Computed values

r2SCAN+rVV10 shifted to the HSE06 gap run on C12H23N2P (space group Cmc2_1) finished: index of refraction along a at a wavelength of 589 nm = 1.62, real part of the refractive index for E ∥ b at 589 nm = 1.83, refractive index at 589 nm for light polarized along c = 1.68